Computed values

[r²SCAN] Ba2TaN3 in C2/c: average on-site IFC (Ba) = 85 N/m, average on-site IFC (Ta) = 645 N/m, average on-site IFC (N) = 202 N/m
[r²SCAN+rVV10] orthorhombic RbKAuSb in #40: Sb 5s orbital occupancy per atom = 1.7, occupied Sb 5s band centre relative to the VBM = -8.45 eV, Sb 5p orbital occupancy per atom = 4.4, occupied Sb 5p band centre relative to the VBM = -1.37 eV
[r²SCAN] Sr(AgxRh1−x)2Ge2 (x = 0.75) in #139, chemically disordered alloy: heat of formation = -0.44 eV per atom
[r²SCAN] orthorhombic Sc5PS4 in #71: ε′(633 nm) = -2.5, ε″(633 nm) = 2.2
[r²SCAN] rhombohedral RbGa7 in #166: heat of formation = -0.15 eV per atom
[r²SCAN] orthorhombic BaSr2Ga4 in #71: size of the Sr NMR quadrupolar coupling CQ = 8.59 MHz, Sr NQR frequency ν_NQR (highest line) = 1.41 MHz
[r²SCAN] orthorhombic BaCaGe3 in #63: Ba 5d partial density of states at the Fermi level per eV per Ba atom = 0.31, Ca 3d partial density of states at the Fermi level per eV per Ca atom = 0.30, Ge 4s partial density of states at the Fermi level per eV per Ge atom = 0.042, Ge 4p partial density of states at the Fermi level per eV per Ge atom = 0.35
[r²SCAN] monoclinic Ti6FePd in #12: average volume per atom = 15.6 Å³/atom
[r²SCAN] tetragonal SrCu2Ge2 in #139: highest lattice vibrational frequency = 210 1/cm, arithmetic mean of the phonon frequencies = 140 1/cm, Debye temp. (from avg. phonon frequency) = 268 K, width of the largest phonon bandgap = 7 1/cm, zero-point energy (ZPE) = 26.0 meV/atom, isochoric specific heat capacity (298 K) = 0.332 J/(g K)
[r²SCAN] rhombohedral Sc2Hf2GaC3 in #166: heat of formation = -0.86 eV per atom
[r²SCAN+U] cubic Cu3Mn4O12 in #204: bulk modulus B0 = 216 GPa
[r²SCAN+rVV10] triclinic C15H15ClN2O3 in #2: mean atoms-in-molecules (AIM) charge on C = 0.36 e, mean atoms-in-molecules (AIM) charge on H = 0.07 e, mean atoms-in-molecules (AIM) charge on O = -1.22 e, mean atoms-in-molecules (AIM) charge on N = -1.30 e, mean atoms-in-molecules (AIM) charge on Cl = -0.23 e
[r²SCAN+rVV10] cubic La3GdO in #221: C11 = 75.9 GPa, C12 = 37.0 GPa, C44 = 37.0 GPa
[r²SCAN] NiTi on amorphous ZrO2 (remark: a learned potential made the glass): work function Φ of the detached electrode = 3.55 eV, rigid work of separation = 3.80 J m-2
[r²SCAN] tetragonal NbNi12Zn3 in #123: ρλ figure of merit along the worst transport axis = 32.0 ×10⁻¹⁶ Ω m², transport spin polarization = 19 %
[r²SCAN] monoclinic Ba3BiO6 in #14: ρλ figure of merit along the worst transport axis = 133 ×10⁻¹⁶ Ω m², transport spin polarization = -100 %
[r²SCAN] SrPbTc2O6 in R32: largest site-resolved magnetic moment = 1.51 μB, μ0M = 0.00 T, energy gain of the FM state over the most stable alternative spin configuration = -335 meV per magnetic atom
[LDA] hexagonal PtNi7 in #187: average DOS within approximately ±0.2 eV of the Fermi level = 1.928 states/eV per atom, spin polarization near EF = -79.27 %, largest atomic spin magnetic moment = 0.689 μB
[r²SCAN] tetragonal Co4Pt5 in #139, iron dissolved at low concentration (remark: it replaces Co): enthalpy of dissolution per solute atom at saturation = 0.13 eV, volume change = 2.3 Å³ per solute atom, magnetic moment of the solute atom = 3.3 μB
[r²SCAN+rVV10] Tm2MgSe4 spinel, absolute temperature 600 K: median MFP of heat-carrying phonons = 56 nm, median speed of heat-carrying phonons = 1.8 km s⁻¹, median relaxation time of heat-carrying phonons = 23 ps
[TM] hexagonal Mg3Ir2RhIn3 in #189, neutral B_i center, simulation box of 27 atoms: average DOS within approximately ±0.4 eV of the Fermi level = 0.403 states/eV per atom
[PET-OMat-S (machine-learned potential)] MnRhPtZn in F-43m: GH = 72.67 GPa, E_Hill = 191.4 GPa, elastic stiffness constant C11 = 230.8 GPa, elastic stiffness constant C12 = 145.5 GPa, elastic stiffness constant C44 = 103.8 GPa, Poisson's ratio (Voigt–Reuss–Hill average) = 0.317
[r²SCAN] orthorhombic MgRhPt3 in #63: intraband plasma frequency = 4.18 eV, root mean square (RMS) electron velocity on the Fermi surface = 3.74 ×10⁵ m/s, ρ·λ = 11.8 ×10⁻¹⁶ Ω m², lowest plasma frequency ωp = 2.81 eV, Drude plasma energy (maximum over directions) = 4.83 eV, product of resistivity and electron mean free path along the most favourable axis = 8.92 ×10⁻¹⁶ Ω m²
[r²SCAN, from the Fermi surface] hexagonal scandium monoselenide (ScSe) in #194: mean intraband plasma frequency = 3.63 eV
[r²SCAN] monoclinic Ca2Rh2Ge in #15: shear modulus μ = 32.1 GPa, Young modulus = 85.1 GPa, transverse contraction ratio = 0.33, density = 5.81 g cm⁻³, hydrostatic bulk modulus = 79.0 GPa, universal elastic anisotropy (AU) = 0.46
[r²SCAN+rVV10] Bi6CdS8I4 in P-1: zz component of the Cd electric-field-gradient tensor in its principal axis system = -3.40 ×10²¹ V/m², EFG asymmetry (Cd) = 0.10
[r²SCAN+U] monoclinic Ba3CuTa2O9 in #12: average Bader volume per Ba atom = 21.4 Å³, average Bader volume per Cu atom = 9.2 Å³, average Bader volume per Ta atom = 9.0 Å³, average Bader volume per O atom = 12.8 Å³
[r²SCAN+rVV10] trigonal Ta2N(0001) on top of hexagonal Zr2N2S(0001): minimum interfacial distance = 2.04 Å, interface dipole barrier = 0.75 eV
[r²SCAN with HSE06 band edges] trigonal BaPdTeO6 in #149, La_Ba center (remark: further charges may be stable): photoluminescence linewidth at 300 K for recombination of a valence-band hole with the defect in charge state 0 = 0.56 eV
[r²SCAN shifted to the HSE06 gap] triclinic cadmium orthoborate (Cd3(BO3)2) in #2: photon energy hν at the 1 per micron onset of direct absorption = 4.43 eV, calculated offset of the absorption onset above the band gap = 1.08 eV, photon energy hν at the 10 per micron onset of direct absorption = 5.43 eV, linear absorption coefficient (direct transitions, 589 nm) = 0.00 per μm, ideal PCE at 0.5 μm absorber thickness (direct transitions only) = 0.1 %
[r²SCAN] Ta5B6 in Cmmm: DOS at EF with SOC = 0.23 per eV per atom, cohesive energy with SOC = 7.64 eV per atom
[r²SCAN+SOC] triclinic Tl2HAsO4 in #1: valence-band spin splitting = 0.00 meV, valence-band spin-splitting strength αv = 0.08 eV Å, spin splitting of the conduction band = 80 meV